Simulation summary

r²SCAN predicts that Cs$_2$ScI$_5$ (P4/mmm, #123) has a volume of the conventional unit cell (8 atoms) of 406.9 Å³.

PBE predicts that antiperovskite Sr3SnO (Pm-3m) has a volume of the conventional unit cell of 138.5 Å³ and a number of atoms in the cell of 5.

PET-OMat-S (machine-learned potential) predicts that LaMnGe (P4/nmm, #129) has a volume of the conventional unit cell of 131.8 Å³, a number of atoms in the cell of 6 and a volume per atom of 21.97 Å³.

PBEsol gives Pb$_6$ZnSe$_7$ (R$\bar{3}$m, #166) a volume of the conventional unit cell (hexagonal axes) of 1126 Å³, a number of atoms in the cell of 42 and a volume per atom of 26.81 Å³.

r²SCAN predicts that CaMgLi (I4mm) has a volume of the conventional unit cell (6 atoms) of 166.0 Å³.

r²SCAN gives ordered Sc$_{0.5}$In$_{0.5}$N (I4$_1$/amd, #141) a volume of the conventional unit cell of 193.7 Å³ and a number of atoms in the cell of 16.

r²SCAN predicts that Bi$_{12}$In$_3$WO$_{28}$ (P1, #1) has a volume of the conventional unit cell (44 atoms) of 654.3 Å³.

LDA gives CoNi$_4$Zn$_4$Ge$_2$ (Immm, #71) a volume of the conventional unit cell of 262.0 Å³ and a number of atoms in the cell of 22.

r²SCAN gives HfSe (I41md) a volume of the conventional unit cell (8 atoms) of 154.0 Å³ and a volume per atom of 19.25 Å³.

r²SCAN gives CaRhO$_4$ (Pbcn, #60) a volume of the conventional unit cell (Z = 4) of 322.3 Å³ and a volume per atom of 13.43 Å³.

r²SCAN gives Th$_6$C$_3$N$_2$H (C2/m, #12) a volume of the conventional unit cell (24 atoms) of 438.0 Å³ and a volume per atom of 18.25 Å³.

PBE predicts that YSc2AlN4 (I4/mmm) has a volume of the conventional unit cell (16 atoms) of 188.3 Å³ and a volume per atom of 11.77 Å³.